Computed values

Crystal & Space group & Method & Density of states at the Fermi energy [per eV per atom] \\
\hline
SnPdBaSi₂ & I4mm, tetragonal & DFT (r2SCAN) & 0.34 \\